* tantalum niobium cobalt silicide (TaNbCo₂Si₂) (P4̄m2): r²SCAN unit cell volume 87.60 Å³, number of atoms in the cell 6, volume per atom 14.60 Å³